Simulation summary

- kesterite Cu2ZnSiS4 (I-4, no. 82): PET-OMat-S (machine-learned potential) energy of formation -0.56 eV per atom
- MnNi5As (P4/mmm): r²SCAN energy of formation -0.18 eV per atom
- SrSnSe2 (strontium tin selenide) (Cm, no. 8): r2SCAN+rVV10 energy of formation -1.42 eV per atom
- Li4Co2OF7 (Pc): r2SCAN+U energy of formation -2.62 eV per atom
- Ba-Mg-Al compound Ba2Mg6Al3 (P-62m, no. 189): r²SCAN energy of formation -0.06 eV per atom
- SrPtP2 (strontium platinum phosphide) (P2/m, no. 10): RPA@r2SCAN (remark: doubtful: it includes the strain energy of another functional's geometry) energy of formation -0.94 eV per atom
- Zr-Ru-Rh compound Zr2RuRh (P4/mmm, no. 123): r²SCAN energy of formation -0.75 eV per atom
- V-Mn-Ga compound VMnGa (P63/mmc, no. 194): r²SCAN energy of formation -0.29 eV per atom
- NaMo3Te3 (P63/m): r2SCAN+rVV10 energy of formation -0.49 eV per atom
- SrB6 (Pm-3m): r²SCAN energy of formation -0.53 eV per atom [measured: formation enthalpy -50.4 kcal/mol (298 K)]
- Sc-Pd-Pt-In compound Sc3PdPtIn3 (P-6, no. 174): r²SCAN energy of formation -0.86 eV per atom
- Y-Ga compound YGa3 (Pm-3m, no. 221): LDA energy of formation -0.58 eV per atom